First-principles data

At the HSE06 level, K6RaBr8 (space group Fm-3m) shows a calculated E_g (direct) of 5.63 eV, a bandgap calculated with spin–orbit coupling (SOC) of 5.44 eV and a calculated minimum vertical band gap in the presence of SOC of 5.44 eV. At the HSE06 with spin–orbit coupling level, electrons in TlHPO3 (space group P21/c) shows a thermopower at 300 K for a doping level of 1e+18 cm⁻³ of -566 μV K⁻¹, a thermopower at 300 K for a doping level of 1e+19 cm⁻³ of -370 μV K⁻¹, a thermopower at 300 K for a doping level of 1e+20 cm⁻³ of -188 μV K⁻¹ and a thermopower at 300 K for a doping level of 1e+21 cm⁻³ of -56 μV K⁻¹. At the r2SCAN level, K3SbO4 (space group P2/c, #13) shows an electric field gradient (EFG) V_zz at antimony nuclei of 10.5 ×10²¹ V/m², a η_Q(Sb) of 0.32, a magnitude of C_Q(Sb) of 138 MHz and a frequency of the uppermost Sb NQR line of 40.6 MHz. According to PBEsol, NbRhSi (space group F-43m, #216) has an electron band mass of 0.17 mₑ. According to r2SCAN, the (0001) surface of PuS (space group R-3m) (ending in half a plane of Pu over S) has a Δz of surface Pu (positive away from the slab center) of -0.16 Å. According to r2SCAN, the (11-20) facet of ordered TiW0.5Mo0.5C2 (space group R3m, #160) (thickness t = 4.6 Å) has a surface energy of 3.20 J m⁻². At the r2SCAN level, AgMn2S4 (space group Fd-3m, #227) shows a cell volume per atom of 19.0 Å³ per atom. According to r2SCAN+rVV10 with HSE06 band edges, the F-43m InP(110)/I-42d AgInSe2(110) interface (remark: not checked against measurements) has a ΔE_v (InP relative to AgInSe2) of -0.01 eV and a ΔE_c (InP relative to AgInSe2) of 0.49 eV. At the r2SCAN level, Hf2ZrNi4As4 (space group Pm, #6) shows a root-mean-square displacement of Hf along one axis at 0 K of 0.030 Å, a root-mean-square displacement of Zr along one axis at 0 K of 0.034 Å, a root-mean-square displacement of Ni along one axis at 0 K of 0.043 Å and a root-mean-square displacement of As along one axis at 0 K of 0.037 Å. At the r2SCAN level, NaCaLuH6 (space group P-6, #174) shows an E above hull of 0.0 meV atom⁻¹, an energy of cohesion of 3.00 eV/atom and a density of 4.19 g/cm3. At the r2SCAN level, MoCrNi2 (space group I4/mmm, #139) shows a cell volume per atom of 12.2 Å³ per atom. According to r2SCAN+rVV10, MnAlCl6 (space group C2, #5) has a sliding barrier ΔE_slide of 0.86 meV/Å². At the rev-vdW-DF2 level, SiBr3At (space group Pmn21, #31) shows a cell volume per atom of 37.1 Å³ per atom. At the r2SCAN level, ordered ScAs0.25P0.75 (space group Cmmm, #65) shows an imaginary dielectric function ε_2 (interband only) at 0.5 eV of 2.9, an imaginary dielectric function ε_2 (interband only) at 0.75 eV of 0.57, an imaginary dielectric function ε_2 (interband only) at 1 eV of 4.2, an imaginary dielectric function ε_2 (interband only) at 1.25 eV of 16, an imaginary dielectric function ε_2 (interband only) at 1.5 eV of 16 and an imaginary dielectric function ε_2 (interband only) at 2 eV of 14. At the r2SCAN+D3(BJ) level, PN2F5 (space group P1, #1) (at 3 GPa) (remark: doubtful) shows a cell volume per atom of 12.9 Å³ per atom. According to r2SCAN, Ta2Pt3S8 (space group Pbam, #55) has a maximum phonon frequency of 408 cm⁻¹, a mean phonon frequency of 238 cm⁻¹, a θ_D (from mean phonon frequency) of 457 K, a width of the largest phonon bandgap of 60 cm⁻¹, a phonon zero-point energy E_ZP of 44.3 meV atom⁻¹ and a specific isochoric heat capacity c_v at T = 298 K of 0.237 J/(g K). At the HSE06 level, Gd4B4O11F2 (space group C2/c, #15) shows an ε_inf of 3.44, an optical refractive index of 1.86, a linear birefringence of 0.041, a reflectivity below the band gap of 0.090 and a clamped-ion polarisability of 23.2 Å³ per formula unit. At the r2SCAN+rVV10 with HSE06 band edges level, O-site N (N(O)) in β-vanadia (2e site (0.44, 0.25, 0.32)) (remark: further charges may be stable) shows a zero-phonon line (ZPL) for hole capture at q = -1 of 1.47 eV, a relaxation energy for hole capture in charge state -1 of 0.65 eV, an average vibrational quantum for hole capture by a center of charge -1 of 68 meV, a lower bound on the Huang–Rhys factor S for hole capture in charge state -1 of 9.6, a classical barrier ΔE_b for non-radiative hole capture in the -1 charge state of 0.26 eV and a luminescence band maximum for radiative capture of a hole by the defect with charge -1 of 0.82 eV. According to r2SCAN+rVV10, C8H7BrO4 (space group P21/c) has an electron band mass of 2.80 mₑ. According to r2SCAN+rVV10, R-3m Sb2Te3(0001)/Pnma YScO3(110) has a work per unit area to separate the interface into two free surfaces of 0.35 J m⁻², a smallest cross-interface atomic separation of 3.09 Å and an interfacial dipole energy of 0.41 eV. At the r2SCAN level, Ta2TeSe2 (space group P21/m, #11) (remark: metallic, and in good metals electrons carry most of the heat) shows a B/G of 1.67, a v_l of 3.66 km s⁻¹, a transverse sound velocity of 2.11 km s⁻¹, an average speed of sound of 2.35 km s⁻¹, a Debye temp. of 249 K and a minimal lattice thermal conductivity (k_min) of 0.56 W/m·K. According to r2SCAN, Y3FeGa3Ge2 (space group P-62m) has an elastic stiffness C11 of 140 GPa, an elastic stiffness C12 of 49.5 GPa, an elastic stiffness C13 of 53.4 GPa, an elastic stiffness C33 of 191 GPa and an elastic stiffness C44 of 81.2 GPa. According to MACE-MPA-0 (machine-learned potential), NaAl2BiO6 (space group R3) has an incompressibility of 145 GPa. According to r2SCAN, YAu2Ga4 (space group Pnma, #62) has an average Bader charge of Y of 1.68 e, an average Bader charge of Au of -1.32 e and an average Bader charge of Ga of 0.24 e. According to PBEsol, Al2GeSe (space group I-42d) (remark: without LO-TO splitting) has a highest phonon wavenumber at q = 0 (without LO–TO splitting) of 387 cm⁻¹. According to r2SCAN, LiLa2Ni4Si3 (space group P-4m2, #115) has a bare Drude plasma energy of 3.55 eV, a lowest unscreened intraband plasma energy over electric-field directions of 2.52 eV, a lowest plasmon frequency of 14.65 eV, a −ε′/ε″ (633 nm) of 0.17, a solar-weighted absorptance of an optically thick sample of 44 % and a visible light transmittance of a 10 nm film of 34 %. According to r2SCAN with spin–orbit coupling, Mn7AuN2 (space group P4/mmm) has a spin magnetization of 1.54 T. At the r2SCAN+rVV10 level, Rb3CrPu2Te6 (space group C2/m, #12) shows an average Bader charge of Rb of 0.77 e, an average Bader charge of Cr of 1.10 e, an average Bader charge of Pu of 1.60 e and an average Bader charge of Te of -1.10 e. According to r2SCAN, MnRhVSe4 (space group P1, #1) has a separation of the two highest valence bands in the VBM spin channel of 0.02 eV. According to r2SCAN, Ca2MoNi3P4 (space group P-4m2, #115) has a Ca 3d contribution to N(E_F) in states per eV per Ca atom of 0.15, a Mo 4d contribution to N(E_F) in states per eV per Mo atom of 0.67, a Ni 3d contribution to N(E_F) in states per eV per Ni atom of 0.30 and a P 3p contribution to N(E_F) in states per eV per P atom of 0.15. According to r2SCAN, KCu2Se2 (space group I4/mmm) has an E_f of -0.65 eV/atom. At the r2SCAN level, Y5Al3C4 (space group P4/mbm, #127) shows a TCR at 300 K of 0.41 % per K, a resistivity ρ at T = 77 K of 9.6 μΩ-cm, a resistivity of a 8 nm nanowire along the most favorable of the three axes at 300 K of 72 μΩ-cm, a current-weighted MFP at 300 K of 3.7 nm, a transport relaxation time τ_tr (Drude model, 300 K) of 10 fs and a κ_el at 300 K from the Wiedemann–Franz relation of 7.7 W/m·K.